Simulation summary

- Ba<sub>2</sub>P (space group I4<sub>1</sub>/amd, no. 141): r2SCAN meta-GGA cell volume V (12 atoms) 587.1 Å³
- cadmium telluride (space group R3m, no. 160): DFT (PBEsol) cell volume V (hexagonal axes, 18 atoms) 615.0 Å³